| Formula | Space group | Case | Theory | Remark | Result | measured |
|---|---|---|---|---|---|---|
| tetragonal InBN$_{2}$ | P$\bar{4}$m2 | -2% (001) biaxial strain | PBEsol | doubtful | average ε$_{∞}$ 9.028; average lattice thermal conductivity at room temperature 56.13 W m⁻¹ K⁻¹; phonon thermal conductivity κ$_{ph}$ in the plane normal to c at room temperature 63.62 W m⁻¹ K⁻¹; lattice thermal conductivity in the c direction at room temperature 41.15 W m⁻¹ K⁻¹; mean phonon thermal conductivity κ$_{ph}$ at room temperature, excluding phonon-isotope scattering 56.96 W m⁻¹ K⁻¹; long-wavelength index of refraction (isotropic average) 3.005 | - |
| trigonal MgCdHgS$_{3}$ (magnesium cadmium mercury sulfide) | P3m1 | - | PBEsol | doubtful | average ε$_{∞}$ 7.038; average lattice thermal conductivity at room temperature 3.337 W m⁻¹ K⁻¹; phonon thermal conductivity κ$_{ph}$ in the plane normal to c at room temperature 4.168 W m⁻¹ K⁻¹; lattice thermal conductivity in the c direction at room temperature 1.674 W m⁻¹ K⁻¹; mean phonon thermal conductivity κ$_{ph}$ at room temperature, excluding phonon-isotope scattering 3.402 W m⁻¹ K⁻¹; long-wavelength index of refraction (isotropic average) 2.653 | - |
| trigonal In$_{2}$ScN$_{3}$ (indium scandium nitride) | P$\bar{3}$m1 | - | PBEsol | doubtful | average ε$_{∞}$ 9.635; average lattice thermal conductivity at room temperature 9.655 W m⁻¹ K⁻¹; phonon thermal conductivity κ$_{ph}$ in the plane normal to c at room temperature 10.05 W m⁻¹ K⁻¹; lattice thermal conductivity in the c direction at room temperature 8.859 W m⁻¹ K⁻¹; mean phonon thermal conductivity κ$_{ph}$ at room temperature, excluding phonon-isotope scattering 9.661 W m⁻¹ K⁻¹; long-wavelength index of refraction (isotropic average) 3.104 | - |
| cubic K$_{2}$TaNbO$_{6}$ (potassium tantalum niobium oxide) | Fm$\bar{3}$m | - | PBEsol | - | average ε$_{∞}$ 6.003; long-wavelength index of refraction (isotropic average) 2.450; birefringence (n$_{e}$ − n$_{o}$) 0.000 | KTa0.5Nb0.5O3 (alloy): refractive index = 2.275 (film, at 488 nm) |
| rh-In$_{2}$O$_{3}$ | - | -2% (0001) biaxial strain | PBE | doubtful | average ε$_{∞}$ 5.043; long-wavelength index of refraction (isotropic average) 2.246 | unstrained In2O3 (Ia-3): electronic permittivity = 4.08 (single crystal), refractive index = 1.958 |
| rhombohedral Rb$_{2}$O$_{6}$IBr | R3m | - | LDA | - | average ε$_{∞}$ 3.882; long-wavelength index of refraction (isotropic average) 1.970; birefringence (n$_{e}$ − n$_{o}$) -0.164 | - |
| cubic BaSrTiZrO$_{6}$ | F$\bar{4}$3m | - | PBEsol | - | average ε$_{∞}$ 5.520 | - |
| cubic SrTiO$_{3}$ | - | - | PBEsol | - | average ε$_{∞}$ 6.358; long-wavelength index of refraction (isotropic average) 2.521; birefringence (n$_{e}$ − n$_{o}$) 0.000 | electronic permittivity = 6.1 (from refractive index squared), refractive index = 2.409 (cubic, at 589 nm, synthetic); SrTiO3 (phase not stated): size of the birefringence = 0.001 (single crystal, 99% 18O-substituted, ferroelectric, approximate low-temperature maximum, zero field, rotating analyzer) |
| Cs4H3F | Pm-3m | - | PBEsol | - | average ε$_{∞}$ 3.130; long-wavelength index of refraction (isotropic average) 1.769; birefringence (n$_{e}$ − n$_{o}$) 0.000 | - |
| cubic TiO$_{2}$ | Fm$\bar{3}$m | - | PBEsol | - | average ε$_{∞}$ 10.03; long-wavelength index of refraction (isotropic average) 3.167; birefringence (n$_{e}$ − n$_{o}$) 0.000 | TiO2 (phase not stated): refractive index = 2.58; TiO2 (rutile, P42/mnm): electronic permittivity = 7.37 (weighted mean over directions), size of the birefringence = 0.287 (visible) |
| Li4SeS | R-3m | 1 + 1 superlattice | PBE | - | average ε$_{∞}$ 4.122; long-wavelength index of refraction (isotropic average) 2.030; birefringence (n$_{e}$ − n$_{o}$) -0.005 | - |
| cubic Zn$_{4}$Te$_{3}$Se | P$\bar{4}$3m | - | PBEsol | doubtful | average ε$_{∞}$ 8.845; long-wavelength index of refraction (isotropic average) 2.974 | - |